According to r²SCAN, Ca₂Pd₅Au₄ [Fmmm] has a nearest neighbours (Pd–Pd) of 2.66 Å, a nearest neighbours (Pd–Au) of 2.67 Å and a nearest neighbours (Ca–Au) of 3.08 Å.
At the r²SCAN level, NbSi₂ deposited on BP (110) shows an interface energy of 2.18 J/m².
At the r²SCAN level, the (101̄0) surface plane of Sc₆MoAs₂ [P6̄2m] (6.3 Å film) shows a surface energy of 1.06 J/m².
According to r2SCAN+rVV10, Hf₃Al [P6₃/mmc] has a bulk modulus of 115 GPa.
At the r2SCAN with HSE06 band edges level, Ga vacancy in MgGa2SiN4 [I-42m] shows a zero phonon line (electron capture at charge -2) of 1.27 eV, a relaxation energy (electron capture at charge -2) of 0.65 eV, a mean phonon energy (electron capture at charge -2) of 77 meV, a lower bound on the Huang Rhys factor (electron capture at charge -2) of 8.4, a classical barrier to nonradiative capture (electron capture at charge -2) of 0.15 eV and an emission peak if radiative (electron capture at charge -2) of 0.62 eV.
At the r2SCAN with HSE06 band edges level, the point defect V_As in CuGa₂AsS₂ [I4̄m2] (in the growth that favours it most) shows a formation energy with Fermi level in mid gap of 1.66 eV.
According to r2SCAN with HSE06 band edges, the point defect Zr_Y in YPS₄ [I4₁/acd] (site 8a at 0 0.25 0.38) has a zero phonon line (hole capture at charge 0) of 2.26 eV, a relaxation energy (hole capture at charge 0) of 0.54 eV, a mean phonon energy (hole capture at charge 0) of 23 meV, a lower bound on the Huang Rhys factor (hole capture at charge 0) of 23.6, a classical barrier to nonradiative capture (hole capture at charge 0) of 1.35 eV and an emission peak if radiative (hole capture at charge 0) of 1.72 eV.
According to r²SCAN, Ni₃Pd₃S₈ [R3̄m] has a field gradient Vzz (Ni) of -1.37 ×10²¹ V/m², a field gradient's asymmetry (Ni) of 0.76, a quadrupole coupling size (Ni) of 5.38 MHz and a highest NQR line (Ni) of 2.94 MHz.